Calculated properties

Task: estimate the DFT (r2SCAN) result for Nb<sub>3</sub>Zn [Pm-3m].
Answer: interband part of Im ε(ω) at a photon energy of 0.5 eV 36, interband part of Im ε(ω) at a photon energy of 0.75 eV 35, interband part of Im ε(ω) at a photon energy of 1 eV 30, interband part of Im ε(ω) at a photon energy of 1.25 eV 27, interband part of Im ε(ω) at a photon energy of 1.5 eV 25 and interband part of Im ε(ω) at a photon energy of 2 eV 27

Task: estimate the DFT (r2SCAN) result for Mg<sub>8</sub>CuZn<sub>4</sub> [I4/m].
Answer: interband part of Im ε(ω) at a photon energy of 0.5 eV 204, interband part of Im ε(ω) at a photon energy of 0.75 eV 106, interband part of Im ε(ω) at a photon energy of 1 eV 68, interband part of Im ε(ω) at a photon energy of 1.25 eV 45, interband part of Im ε(ω) at a photon energy of 1.5 eV 24 and interband part of Im ε(ω) at a photon energy of 2 eV 11